Sr<sub>4</sub>RhO<sub>6</sub> [R-3c] by DFT-r2SCAN => principal component of the electric field gradient at the rhodium site -16.4 ×10²¹ V/m², asymmetry parameter η of the Rh EFG tensor 0.36, principal component of the electric field gradient at the oxygen site 9.83 ×10²¹ V/m², asymmetry parameter η of the O EFG tensor 0.16, size of the O NMR quadrupolar coupling C<sub>Q</sub> 6.08 MHz, highest-frequency O NQR line 1.82 MHz